K2ThTe3O12 [Pnma, No. 62] | DFT (r2SCAN) | average electron effective mass 0.55 m0
BeZnSi2As4 [I-4, No. 82] | DFT (r2SCAN) | occupied As 4p band centre relative to the VBM -3.15 eV
ZrNiIn5 [P4/mmm, No. 123] | DFT (r2SCAN) | free-carrier plasma frequency 4.71 eV | vF,rms 6.46 ×10⁵ m/s | resistivity–mean free path product (ρλ) 15.6 ×10⁻¹⁶ Ω m² | minimum unscreened plasma frequency 3.70 eV | largest principal plasma frequency 5.15 eV | ρλ product along the best axis 13.8 ×10⁻¹⁶ Ω m²
ZnIn2S2Te2 [P1, No. 1] | DFT (r2SCAN) | one-third of the trace of the high-frequency dielectric tensor 7.149 | static refractive index n(0) averaged over directions 2.674
Pm-3m BaMoO3 (100)/F-43m indium arsenide (100) | r2SCAN+rVV10 | shortest distance across the interface 2.50 angstrom | interface dipole Δ -1.27 eV
SrVAsO6 [P-31c], electrons | HSE06 + spin-orbit coupling | maximum power factor divided by relaxation time at 300 K 9.9 ×10¹⁰ W/(m K² s) | maximum power factor divided by relaxation time at 600 K 17 ×10¹⁰ W/(m K² s) | maximum power factor divided by relaxation time at 900 K 22 ×10¹⁰ W/(m K² s)
Si [P2221] | r2SCAN shifted to the HSE06 gap | n (E ∥ a, λ = 589 nm) 3.97 | n (E ∥ b, λ = 589 nm) 4.10 | nc(589 nm) 4.02; vs expt.: Si (Fd-3m): refractive index 3.5 (typical value)
ZnScF5 [C2/c] | DFT (r2SCAN) | hole effective mass along a* 1.4 m0 | m*h,b 4.0 m0 | hole mass parallel to the c-axis 9.0 m0
Ba2CaRhO6 [Fm-3m] | r2SCAN + spin-orbit coupling | magnetic anisotropy energy density 0.25 MJ/m³ | magnetocrystalline anisotropy (MCA) 0.23 meV per magnetic atom
ScMgZn17 [R3m] | DFT (r2SCAN) | unscreened Drude plasma frequency ħω_p 4.26 eV | lowest plasmon energy 12.37 eV | negative of the ratio of the real to the imaginary part of the permittivity at 633 nm 0.11 | solar-weighted absorptance of an optically thick sample 28 % | VLT (10 nm film) 10 % | hyperbolic window width 0.00 eV
SrGe4O9 [C2, No. 5] | hybrid DFT (HSE06) | calculated Eg 5.04 eV
Sr2MnAs2 [Cmc21, No. 36] | r2SCAN+rVV10 | calculated direct gap Eg^dir 1.45 eV | calculated Eg (with SOC) 1.23 eV
AuPS2 [Pm], +1% biaxial strain in the (100) plane | r2SCAN+D3(BJ) | lowest zone-centre optic mode frequency (negative when imaginary) 104.7 cm^-1
HfZr2S6 [C2/m] | r2SCAN + spin-orbit coupling | valence-band spin splitting 0.00 meV | valence-band spin-splitting coefficient α 0.00 eV Å | spin splitting of the conduction band 0.00 meV | linear spin-splitting coefficient of the conduction band 0.00 eV Å
Sr3MnNi2O9 [P-3m1, No. 164] | PBEsol+DMFT | maximum PM-phase persistent d-shell moment 2.902 μ_B | maximum short-time (τ = 0) d-shell moment 3.143 μ_B
In7Sn2Bi3 [P2/m, No. 10] | r2SCAN+rVV10 | mean Bader basin volume V_Bader of In 26.3 Å^3 | mean Bader basin volume V_Bader of Sn 28.7 Å^3 | mean Bader basin volume V_Bader of Bi 31.3 Å^3